Calculated properties

compound	symmetry	method	formation energy [eV atom⁻¹]
V5PtC2	Immm	DFT (r2SCAN)	-0.53
IrSi<sub>3</sub> (iridium trisilicide)	P6<sub>3</sub>mc, hexagonal	PBE0	0.07